alpha-Fe2O(PO4) by r2SCAN+U -> magnetic moment per formula unit 0.00 μB